DFT results

When a (100)-oriented surface of SrAuZnSi2 (I-4m2, No. 119) (thickness t = 6.4 Å) is calculated with N12, the vacuum work function is 3.49 eV.
When a (01-12)-oriented surface of Zr2CO (R3m, No. 160) (top layer O, then Zr) is calculated with DFT-r2SCAN, the vacuum work function is 2.57 eV.
We ran DFT-r2SCAN on a (001)-oriented surface of ZrRhSi (Pnma, No. 62) (top layer Zr, then Si) and found that its vacuum work function is 3.52 eV.
When a (151)-oriented surface of Nb2B3 (Cmcm, No. 63) is calculated with DFT-r2SCAN, the vacuum work function is 3.91 eV.
We ran DFT-r2SCAN on a (001)-oriented surface of OsAl2 (I4/mmm, No. 139) and found that its vacuum work function is 3.06 eV.
We ran SOGGA on the (100) surface of Co3Ag2Al (C2/m) (12.2 Å film) and found that its vacuum work function is 4.27 eV.
We ran DFT-r2SCAN on a (0001)-oriented surface of ThAuSi (P-6m2, No. 187) (top layer Th, then AuSi) and found that its vacuum work function is 3.51 eV.
We ran SG4 on the (110) surface of Ta3Mo3C4 (P4mm) (8.8 Å film) and found that its vacuum work function is 3.86 eV.
When a (100)-oriented surface of EuDyCuS3 (Pnma, No. 62) (top layer S, then Dy and S) is calculated with DFT-r2SCAN, the vacuum work function is 3.82 eV.
We ran DFT-HSE06 on a (110)-oriented surface of Ag4TeSe5 (I4/m, No. 87) (thickness t = 6.2 Å) and found that its vacuum work function is 5.53 eV.
When a (100)-oriented surface of Ta6Nb (C2/m, No. 12) (thickness t = 10.3 Å) is calculated with BEEF-vdW, the vacuum work function is 4.32 eV.
We ran DFT-r2SCAN on a (001)-oriented surface of Sc2PdAg (P4/mmm, No. 123) (top layer Ag, then Sc) and found that its vacuum work function is 4.07 eV.